First-principles data

Calculations on CdHg₃BeSe₅ (space group Imm2) with DFT-PBEsol yield a conventional cell volume (Z = 2) of 521.6 Å³ and a volume per atom of 26.08 Å³.
Calculations on Zn₃In (space group P6₃/mmc) with PET-OMat-S (machine-learned potential) yield a unit cell volume (8 atoms) of 147.0 Å³.
With DFT-r2SCAN, we obtain for Mg3VRh4 (space group P4/mmm) a cell volume V (8 atoms) of 115.3 Å³ and a volume per atom of 14.41 Å³.
Calculations on wurtzite ZnO (space group P63mc) with DFT-PBE yield a unit cell volume (Z = 2) of 49.65 Å³.
Calculations on Ta₄WSi₃ (space group I4/mcm) with DFT-r2SCAN yield a unit cell volume of 495.0 Å³ and a number of formula units Z of 4.
Calculations on Ti₃Bi (space group P6₃/mmc) with PET-OMAD-S (machine-learned potential) yield a conventional cell volume of 144.2 Å³ and a number of formula units Z of 2.
With r2SCAN+U+rVV10, we obtain for CuAl(SO₄)₂Cl·14H₂O (space group P1̄) a cell volume V (55 atoms) of 498.9 Å³ and a volume per atom of 9.070 Å³.
With HSE06+D3, we obtain for Hf₂Sn₂S₅Se₃ (space group P3m1) a unit-cell volume of 290.0 Å³ and a number of atoms in the cell of 12.
Calculations on Sc₂W₄Ga₃C₃ (space group C2/c) with DFT-r2SCAN yield a unit cell volume of 671.5 Å³ and a number of atoms in the cell of 48.
With r2SCAN+rVV10, we obtain for La₃CoBi (space group Cmmm) a volume of the conventional unit cell of 581.6 Å³ and a number of formula units Z of 4.
Calculations on LiCuZnHfS₄ (space group P222) with DFT-PBEsol yield a unit cell volume (Z = 1) of 159.3 Å³.
Calculations on CaCo2Ga2 (space group I4/mmm) with DFT-r2SCAN yield a unit-cell volume (Z = 2) of 163.9 Å³.
Calculations on Na₂InBS₄ (space group I4̄) with DFT-r2SCAN yield a conventional cell volume of 343.8 Å³, a number of atoms in the cell of 16 and a volume per atom of 21.49 Å³.
Calculations on BaRuPtO₆ (space group P3̄1m) with SevenNet-l3i5 (machine-learned potential) yield a volume of the unit cell of 277.1 Å³ and a number of formula units Z of 2.
Calculations on Ra₃Np₂N₆ (space group I4/mmm) with DFT-r2SCAN yield a cell volume V (Z = 2) of 433.8 Å³.
Calculations on TlAgS (space group P2₁3) with r2SCAN+rVV10 yield a unit cell volume of 295.2 Å³ and a number of atoms in the cell of 12.
With rSCAN, we obtain for wurtzite AlSb a volume of the conventional unit cell (4 atoms) of 118.1 Å³.
With optB88-vdW, we obtain for Ni5Au (space group P4/mmm) a volume of the unit cell of 72.70 Å³ and a number of formula units Z of 1.
With r2SCAN+rVV10, we obtain for ZrNiAgAl (space group P3̄m1) a unit cell volume of 130.8 Å³ and a number of formula units Z of 2.
With r2SCAN+D3(BJ), we obtain for C₄H₁₁NO₂S (space group Pmn2₁) a volume of the unit cell of 321.0 Å³, a number of atoms in the cell of 38 and a volume per atom of 8.447 Å³.
Calculations on TaW₄Mo (space group Pm) with PET-OMAD-S (machine-learned potential) yield a volume of the conventional unit cell of 95.48 Å³, a number of atoms in the cell of 6 and a volume per atom of 15.91 Å³.
Calculations on Li₈Se₃S (space group Pm3̄m) with WC yield a unit cell volume (12 atoms) of 208.5 Å³ and a volume per atom of 17.38 Å³.
With DFT-HSE06, we obtain for In3GaAl2N6 (space group C2) a unit cell volume of 308.8 Å³ and a number of formula units Z of 2.
With DFT-PBEsol, we obtain for TiPt₄Au₄ (space group Cm) a cell volume V of 284.7 Å³ and a number of atoms in the cell of 18.
With HISS, we obtain for AgZn₂Ga (space group R3m) a volume of the conventional unit cell (hexagonal axes) of 195.2 Å³ and a number of atoms in the cell of 12.
With PET-OMat-S (machine-learned potential), we obtain for HfCo₃Zn₂ (space group P4/mmm) a unit cell volume (6 atoms) of 78.94 Å³.
With rev-vdW-DF2, we obtain for SnSb₂Te₄ (space group R3̄m) a conventional cell volume (hexagonal axes) of 685.0 Å³, a number of atoms in the cell of 21 and a volume per atom of 32.62 Å³.
With DFT-r2SCAN, we obtain for CoPSe (space group Pbca) a unit cell volume (24 atoms) of 352.8 Å³ and a volume per atom of 14.70 Å³.
Calculations on In₂GaN₂As (space group P3m1) with PET-OMat-S (machine-learned potential) yield a unit cell volume of 110.4 Å³, a number of formula units Z of 1 and a volume per atom of 18.40 Å³.
With DFT-HSE06, we obtain for Ba3Sc2Cu2O5Te2 (space group I4/mmm) a cell volume V of 522.1 Å³ and a number of atoms in the cell of 28.
With optB88-vdW, we obtain for Ti₃SnH (space group Pm3̄m) a conventional cell volume (Z = 1) of 73.21 Å³.
With DFT-r2SCAN, we obtain for Mn₃CrFe₃Co₄Si₅ (space group R3m) (remark: doubtful) a unit cell volume (hexagonal axes) of 522.8 Å³, a number of formula units Z of 3 and a volume per atom of 10.89 Å³.